DFT results

Cu₂EuKTe₄ (#99)
functional: r²SCAN+rVV10
degree of spin polarization of the current: -41 %

UCe₃O₈ (#166)
functional: r²SCAN+U
degree of spin polarization of the current: 100 %

Sn₂Pt₂Ce (#129)
functional: r²SCAN
degree of spin polarization of the current: -4 %

FeTiO4 (I-4m2)
functional: r²SCAN+U
degree of spin polarization of the current: 100 %

MnCe₃K₃S₈ (#166)
functional: r²SCAN+rVV10
degree of spin polarization of the current: 100 %

Mn8O13F3 (P1)
functional: r²SCAN+U
degree of spin polarization of the current: 100 %

Th₂Ce₃O₉ (#8)
functional: r²SCAN+U
degree of spin polarization of the current: 100 %

Eu₄RbF₁₀ (#139)
functional: r²SCAN
degree of spin polarization of the current: 100 %